Simulation summary

orthorhombic AuMg4Ca (space group Pmma, No. 51), (100) face, Mg termination above CaMgAu by r2SCAN meta-GGA => work function φ 3.35 eV
Ba3Pt2O7 (space group Cc), (110) surface, ending in 4 O over Pt by r2SCAN meta-GGA => work function φ 4.83 eV
ThSi (space group Pnma), (001) surface, ending in ThSi over ThSi by r2SCAN meta-GGA => work function φ 3.11 eV
orthorhombic Sc3Ge7 (space group Cmmm, No. 65), (110) face, Ge termination above Sc, Ge and Ge by r2SCAN meta-GGA => work function φ 4.31 eV
hexagonal CdCuPr (space group P-62m, No. 189), (0001) face, Cu2Cd3 termination above Pr3Cu by r2SCAN meta-GGA => work function φ 3.92 eV
tetragonal NiSrGe3 (space group I4mm, No. 107), (001) face, half a plane of Sr termination above Ni by r2SCAN meta-GGA => work function φ 1.85 eV
monoclinic Mo2P (space group P2_1/m, No. 11), (010) face by r2SCAN meta-GGA => work function φ 4.06 eV
Hf (space group P6/mmm), (0001) surface, ending in half a plane of Hf over 2 Hf by r2SCAN meta-GGA => work function φ 3.56 eV; vs experiment: Hf (P63/mmc): work function 3.53 eV (Richardson plot, bulk metal, thermionic emission)
tetragonal Cr2V3 (space group I4/mmm, No. 139), (105) face by r2SCAN meta-GGA => work function φ 4.58 eV
trigonal PdNiBa6 (space group P-31c, No. 163), (0001) face, Pd termination above 3 Ba by r2SCAN meta-GGA => work function φ 3.08 eV
Zr3Pd4Bi2Sb2 (space group I-42m), (101) surface, ending in Bi over Pd by r2SCAN meta-GGA => work function φ 4.30 eV
tetragonal La5P4S (space group I4/mmm, No. 139), (100) face, film thickness 8.4 Å by r²SCAN-L => work function φ 2.54 eV
LaFeRhGe2 (space group I-4m2), (001) surface, ending in La over Ge by r2SCAN meta-GGA => work function φ 2.30 eV
B2 AlRu (space group Pm-3m, No. 221), (210) face by r2SCAN meta-GGA => work function φ 4.33 eV
rhombohedral NbLiO2 (space group R3m, No. 160), (01-111) face, O termination above Li by r2SCAN meta-GGA => work function φ 2.87 eV
Co2Ga2Ge (space group P-3m1), (01-11) surface, ending in Ga over Co by r2SCAN meta-GGA => work function φ 4.62 eV
monoclinic RhCd7Hg8O16 (space group C2/m, No. 12), (010) face by r2SCAN meta-GGA => work function φ 3.66 eV
Ho3Tm2S6 (space group C2/m), (131) surface by r2SCAN meta-GGA => work function φ 2.53 eV
rhombohedral Ni7Ca3B2 (space group R-3m, No. 166), (01-12) face, half a plane of Ca termination above B by r2SCAN meta-GGA => work function φ 3.74 eV
tetragonal ZnIr2Ta (space group I4/mmm, No. 139), (110) face by r2SCAN meta-GGA => work function φ 4.25 eV
monoclinic InCu2S3 (space group Cc, No. 9), (010) face by r2SCAN meta-GGA => work function φ 5.67 eV
tetragonal Ra2TeF2 (space group I4/mmm, No. 139), (100) face, film thickness 6.6 Å by DFT (PBEsol) => work function φ 2.67 eV
cubic Be22W (space group Fd-3m, No. 227), (110) face, 2 Be termination above 2 Be and 2 Be by r2SCAN meta-GGA => work function φ 4.38 eV
Mg2MnPd6 (space group P42/mnm), (001) surface by r2SCAN meta-GGA => work function φ 4.34 eV
rhombohedral Ni2Co2Fe (space group R-3m, No. 166), (10-11) face, film thickness 8.5 Å by r2SCAN meta-GGA => work function φ 4.60 eV
cubic Pt3Yb (space group Pm-3m, No. 221), (111) face, film thickness 9.3 Å by HSE06 hybrid DFT => work function φ 4.15 eV
Zr2NbSi2 (space group P4/mbm), (221) surface by r2SCAN meta-GGA => work function φ 3.97 eV
Mo3NiB3 (space group Cmcm), (130) surface, ending in 2 B over Mo2B by r2SCAN meta-GGA => work function φ 4.85 eV
monoclinic Zn2GeAs3 (space group Cc, No. 9), (001) face, half a plane of As termination above Zn2Ge by r2SCAN meta-GGA => work function φ 4.71 eV
hexagonal CdAuSm (space group P-62m, No. 189), (30-32) face by r2SCAN meta-GGA => work function φ 3.47 eV
CaCu (space group P21/m), (101) surface, ending in Cu over 4 Ca by r2SCAN meta-GGA => work function φ 2.78 eV
rhombohedral Ti3MnMg2S8 (space group R-3m, No. 166), (0001) face, half a plane of Mn termination above Mg by r2SCAN meta-GGA => work function φ 4.86 eV